First-principles data

BaZnBi₂ (I4/mmm, #139) by r2SCAN+rVV10 → unscreened free-carrier plasma energy ħω_p 3.69 eV, smallest eigenvalue of the unscreened plasma frequency tensor 0.65 eV, lowest plasmon energy ħω_pl 11.51 eV, solar absorptance αs (opaque) 51 %, fraction of daylight transmitted by a 10-nm-thick film 34 %, energy width ΔE of the hyperbolic window 1.07 eV
CuAsSe (P3̄m1, #164) by WC → calculated bandgap energy 0.00 eV
monoclinic InGa₃N₄(010) [wurtzite (11-20)]/trigonal MgBe₂N₂(0001) interface by r2SCAN+rVV10 with HSE06 band edges → valence band offset ΔEv (positive if lower in MgBe₂N₂) 0.01 eV, conduction band offset ΔEc (positive if lower in MgBe₂N₂) -3.23 eV
cubic perovskite potassium trifluoromanganate (Pm3̄m, #221) by LAK → bulk modulus 73 GPa [expt.: bulk modulus 63.22 GPa (perovskite, single crystal, 298 K, isothermal, ultrasonic pulse)]
Ta₅Ru₆Pd (Immm, #71) by r²SCAN → absorption cross section per unit volume of a small sphere in water from 400 to 700 nm 6.7 μm²/μm³, absorption cross section per unit volume of a small sphere in water from 700 to 1350 nm 3.0 μm²/μm³
BaNiSn₂ (R3̄m, #166), with the lattice vectors of BaPdSn₂ by r²SCAN (remark: without LO-TO splitting) → highest-frequency Γ mode without LO–TO splitting 141 cm-1
KNa₂VBr₆ (R3, #146) by r2SCAN+U+rVV10 → net magnetization 0.20 μ_B/atom
SrWN3 (P1) by r2SCAN+SOC → valence-band spin splitting 34 meV, spin-splitting energy ΔE (CB) 130 meV
TeSeO₄ (P4₂/m, #84) by HSE06+D3 → net magnetization 0.00 μ_B/atom
CaAu₅ (F4̄3m, #216), with the lattice vectors of SrAu₅ by r²SCAN → electron-phonon coupling strength λ 0.755, electron MFP at 300 K 4.636 nm
Ba₂Bi₂O₂Te₃ (C2/m, #12) by r2SCANh → optical permittivity ε_opt 9.70, min. optical phonon freq. (Γ point) 47 cm-1, maximum zone-center phonon frequency with LO-TO splitting 543 cm-1
PrSiP₃ (Pna2₁, #33) by HSE (remark: 4f levels left out) → calculated direct gap Eg^dir 0.95 eV